[r2SCAN+U] Ba2AlCr2F11 in P32: density = 4.55 g/cm³, energy above competing phases = 31 meV/atom
[r2SCAN meta-GGA] CaF₄Rb₂ in I4/mmm: energy above hull = 6 meV/atom, cohesive energy = 4.49 eV/atom, density = 3.48 g/cm³
[r2SCAN+U] Ba₂FeNbO₆ in P6₃/mmc: rms displacement along one axis at 298 K (Ba) = 0.079 Å, rms displacement along one axis at 298 K (Fe) = 0.069 Å, rms displacement along one axis at 298 K (Nb) = 0.056 Å, rms displacement along one axis at 298 K (O) = 0.086 Å
[r2SCAN meta-GGA] Al_Si substitutional impurity at the NiSi(101)∥Si(111) interface, 1.95×10¹⁴ cm⁻² (remark: an idealized interface; this method failed its lab check): energy relative to the main interface site (in place of Si, in the interior of Si) = 1.53 eV, energy relative to the main interface site (in place of Si, in the sixth atomic layer of Si) = 1.48 eV, energy relative to the main interface site (in place of Si, in the third atomic layer of Si) = 1.27 eV, energy relative to the main interface site (in place of Si, in the first atomic layer of Si) = 1.11 eV, energy relative to the main interface site (in place of Si, in the first atomic layer of NiSi) = 0.13 eV, energy relative to the main interface site (in place of Si, in the second atomic layer of NiSi) = 0.18 eV
[GW (G0W0 from HSE06)] orthorhombic I in Cmce: calculated smallest direct gap = 2.506 eV [experiment: band gap = 1.3 eV]
[r2SCAN meta-GGA] BiCsTe₄Y₄ in R3̄m: density = 5.96 g/cm³, energy above competing phases = 11 meV/atom, cohesive energy = 4.36 eV/atom, states at Fermi level = 0.36 per eV per atom
[HSE06 hybrid DFT] Ba2CoRhO6 in I4/mmm: calculated gap of one spin = 2.89 eV
[r2SCAN meta-GGA] CuGaTi in P6₃/mmc: Curie Weiss temperature = 111 K
[AMSET (on HSE06's bands)] As₂OsP₂ in P2₁/c, wavelength: 980, thickness: 1000, diameter: 20, bias: 1, gap: HSE06, bands: hse06: mobility of electrons in the photodiode = 382.6 cm²/(V s), mobility of holes in the photodiode = 173.9 cm²/(V s)
[r2SCAN meta-GGA] α-Al₂O₃, lanthanum-zinc pair (La_Al–Zn_Al) (remark: La_Al–Zn_Al(+3) may not be converged; the host may rearrange around La_Al–Zn_Al(+2); the host may rearrange around La_Al–Zn_Al(+3)): transition level above valence band (+3/+2) = -0.54 eV
[HSE06 + SOC] Cu₂GeMgSe₄ in I4̄2m: undoped conductivity over relaxation time (a, 600 K) = 5.4e-05 ×10¹⁸ per Ω m s, undoped conductivity over relaxation time (a, 900 K) = 0.0043 ×10¹⁸ per Ω m s, undoped conductivity over relaxation time (c, 600 K) = 5.8e-05 ×10¹⁸ per Ω m s, undoped conductivity over relaxation time (c, 900 K) = 0.0044 ×10¹⁸ per Ω m s
[r2SCAN meta-GGA] Ag₃Mg₂Zn₄ in C2/m: resistivity times mean free path along worst axis = 13.4 ×10⁻¹⁶ Ω m²
[r2SCAN meta-GGA] Ge₃Pt₇Si in P6̄m2: volume = 16 Å³/atom
[r2SCAN meta-GGA] FLiNb₂O₆Yb in I4̄m2: mean Bader charge (Li) = 0.92 e, mean Bader charge (Yb) = 1.89 e, mean Bader charge (Nb) = 2.77 e, mean Bader charge (O) = -1.25 e, mean Bader charge (F) = -0.85 e
[r2SCAN+U] BaCuNd₂O₅ in Pnma (remark: 4f moments left out): largest atomic moment = 0.65 μB, magnetisation = 0.00 T, lead of parallel spins over the best other order = -7 meV per magnetic atom
[G0W0 with spin-orbit coupling] 1T-Se₂Sn: calculated band gap = 1.1 eV [experiment: band gap = 1.02 eV]
[r2SCAN+rVV10 shifted to the HSE06 gap] Cl₅Cs₂FRu in I4mm: refractive index at 589 nm (across c) = 1.90, refractive index at 589 nm (along c) = 1.86
[HSE06 hybrid DFT] C₄H₆F₄Li₂N₂O₁₁S₄ in P1̄, C 1s level: binding energy from the valence band top = 283.41 eV
[r2SCAN meta-GGA] Mg₄RhSn₂ in Cmmm: bulk modulus = 66 GPa
[r2SCAN meta-GGA] ordered Ag₂Te₀.₅Se₂.₅ in I4/m: highest phonon frequency = 167 cm-1, mean phonon frequency = 98 cm-1, Debye temperature of the mean phonon frequency = 189 K, widest phonon gap = 0 cm-1, zero point energy = 18.3 meV/atom, isochoric specific heat at 298 K = 0.256 J/(g K)
[r2SCAN meta-GGA] Sr2PbO4 in P21/c (remark: doubtful: two programs disagree under PBEsol): hole mass (harmonic mean over directions) = 2.237 m_e
[r2SCAN meta-GGA] half-Heusler GePtTi: electron effective mass = 0.64 m_e
[PET-OMat-S (machine-learned potential)] H₆Rb₃Rh in Fm3̄m: longitudinal speed of sound in a polycrystal = 3.262 km/s, transverse speed of sound in a polycrystal = 1.890 km/s, elastic Debye temperature = 243.1 K
[HSE06 + SOC] Cu₂HgS₂Se₂Sn in Fmm2: undoped Seebeck coefficient (c, 300 K) = -721 μV/K, undoped Seebeck coefficient (c, 600 K) = -341 μV/K, undoped Seebeck coefficient (c, 900 K) = -218 μV/K